Calculated properties

tetragonal KBa2AsO (P4/mmm, No. 123) by r²SCAN + SOC -> spin splitting ΔE_VB 0.00 meV, VB spin-splitting coefficient α 0.00 eV Å, conduction-electron spin splitting 0.00 meV, conduction band spin splitting parameter α_c 0.00 eV Å
monoclinic NbPd2Te3 (P21/m, No. 11) by r²SCAN+rVV10 -> volume-normalised absorption cross-section of a small spherical particle in water over 400–700 nm 12 μm²/μm³, volume-normalised absorption cross-section of a small spherical particle in water over 700–1350 nm 5.2 μm²/μm³
monoclinic Sc6GaAs2S3 (C2/m, No. 12) by DFT (r2SCAN) -> ⟨ε_2^inter⟩ (800–2500 nm) 16
Cs3Ag2ZnF9 (P4/mmm) by DFT (r2SCAN) -> enthalpy of formation -2.30 eV atom⁻¹